DFT results

crystal; symmetry; case; functional; electron work function [eV]
Au5Rb; P6/mmm; (10-10) facet, terminated by half a layer of RbAu over Au; r²SCAN; 3.02
Bi8Se3; R-3m; (01-12) facet, terminated by half a layer of Se over Bi; r2SCAN+rVV10; 4.21
TmIr2; Fd-3m; (311) surface, ending in Ir over Tm; r²SCAN; 4.26
Ag3LiMg; P2_1/m; (20-1) facet; r²SCAN; 3.98
VMoTaO6; P-421m; (100) surface, 9.5 Å film; r²SCAN; 4.96
Au2Ag; I4/mmm; (001) surface, 6.1 Å film; PBEsol+D3; 4.83
Ge4Hf3Sc2; P2_1/c; (001) facet; r²SCAN; 3.62
CrNb2V3; R-3m; (0001) facet, terminated by 3 V over Nb; r²SCAN; 4.49
GaPdY; Pnma; (001) facet, 3.8 Å thick layer; PBEsol; 2.88
HfOZr4; C2/c; (301) facet; r2SCAN+rVV10; 3.20
In2N3Sc; P-3m1; (10-10) facet, 11.3 Å thick layer; LDA; 5.34
In3Ru; P4_2/mnm; (001) facet, terminated by RuIn over In; r²SCAN; 4.23
Hf3Si; Pm-3m; (110) facet, terminated by 2 Hf over HfSi; r²SCAN; 3.69
FeIr3; Pm-3m; (110) facet; r²SCAN; 4.84
AuCuPt2; P6_3/mmc; (11-20) facet, 6.9 Å thick layer; vdW-DF-cx; 4.81
Cu4Si6Zr3; I4/mmm; (107) facet, terminated by Cu over ZrSi; r²SCAN; 4.43
Ga12La2Ni; P4/nbm; (001) facet, terminated by 2 Ga over Ga; r²SCAN; 4.57
BeTa2; I4/mcm; (101) facet; r²SCAN; 4.04
YIr3B2; P6/mmm; (0001) surface, ending in half a plane of YB2 over 3 Ir; r²SCAN; 3.19
AlFe2; I4_1/amd; (110) facet, 7.6 Å thick layer; PBEsol; 4.27
Sc4Ir7Ge6; Im-3m; (100) surface, ending in Ge over Ir5Ge4; r²SCAN; 4.92
TiZn6; R-3m; (0001) facet, 13.8 Å thick layer; LDA; 3.01
AuCa5Zn2; I4/mcm; (110) facet, terminated by Ca4Zn2 over Zn; r²SCAN; 3.10
Au2Ni4Si7; C2/m; (51-3) facet, NM calculation; r²SCAN; 4.90
MgNiSc; Cmcm; (010) facet, terminated by Mg over Sc; r²SCAN; 3.50
Au3Sr; R-3m; (11-20) facet, 4.7 Å thick layer; vdW-DF3-opt1; 4.90
HfZrC; C2/m; (31-1) surface; r²SCAN; 3.62
GeInTe2; R-3m; (21-34) facet; r2SCAN+rVV10; 4.41
WPtAu; P4/nmm; (110) surface, 9.8 Å film; r²SCAN; 4.90
CaPdSb; Pnma; (210) facet; r2SCAN+rVV10; 4.10
AuLa5Se4; Immm; (001) facet, terminated by half a layer of LaAu over LaSe; r2SCAN+rVV10; 2.61
Ir2Mo; Pmmn; (010) facet; r²SCAN; 4.83